DFT results

[r2SCAN+rVV10] Au₂Se₃ (space group C2/c, No. 15): average volume per atom = 24.6 Å3/atom